Computed values

PET-OMat-S (machine-learned potential) predicts that rhombohedral mercury manganese selenide HgMnSe2 (R3m, No. 160) (remark: not the ground state) has a unit cell volume (hexagonal axes) of 679.0 Å³ and a number of atoms in the cell of 24. HSE06 predicts that tetragonal thallium potassium cadmium oxide TlKCdO2 (I4mm, No. 107) has a unit cell volume of 223.5 Å³, a number of formula units Z of 2 and a volume per atom of 22.35 Å³. r2SCAN+rVV10 predicts that Ge2WSe7 (I4/mcm) has a unit cell volume (Z = 4) of 1124 Å³. r2SCAN predicts that tetragonal nickel aluminum silicide Ni6AlSi (P4/mmm, No. 123) has a unit cell volume (8 atoms) of 85.44 Å³. PBEsol predicts that rhombohedral cadmium indium aluminum oxide CdInAlO4 (R3m, No. 160) has a unit cell volume (hexagonal axes) of 257.8 Å³ and a number of atoms in the cell of 21. MACE-MPA-0 (machine-learned potential) gives Ni4Cu2Ag (Amm2) a unit cell volume of 342.6 Å³, a number of atoms in the cell of 28 and a volume per atom of 12.24 Å³. r2SCAN+U predicts that Cu2NiF6 (C2/c) has a unit cell volume (36 atoms) of 410.4 Å³ and a volume per atom of 11.40 Å³. PBEsol predicts that tetragonal calcium zinc copper germanide CaZnCuGe2 (I-4m2, No. 119) has a unit cell volume of 176.2 Å³ and a number of atoms in the cell of 10. r2SCAN gives ZnSi2PN5 (Cmc21) a unit cell volume of 376.6 Å³ and a number of atoms in the cell of 36. PET-MAD-S 1.6 (machine-learned potential) gives orthorhombic barium zinc bismuth phosphide Ba2Zn4Bi3P (C222, No. 21) (remark: doubtful: it relaxed to a cell whose proportions differ from the given one's by over 8%) a unit cell volume (Z = 2) of 525.5 Å³ and a volume per atom of 26.28 Å³. SOGGA gives orthorhombic hafnium tantalum nitride HfTaN (Pmn21, No. 31) a unit cell volume of 82.92 Å³ and a number of atoms in the cell of 6. r2SCAN gives K2PtC2 (P-3m1) a unit cell volume (Z = 1) of 118.6 Å³. r2SCAN+rVV10 gives wurtzite HgTe a unit cell volume of 140.1 Å³ and a number of formula units Z of 2. LAK predicts that monoclinic NbPt3 intermetallic (P21/m, No. 11) has a unit cell volume (16 atoms) of 259.8 Å³. r2SCAN predicts that CdHg2Mg2Te5 (R3m) has a unit cell volume (hexagonal axes, 30 atoms) of 1043 Å³ and a volume per atom of 34.78 Å³. r2SCAN predicts that Sr5Cr2N7 (P-1) has a unit cell volume (Z = 2) of 454.4 Å³.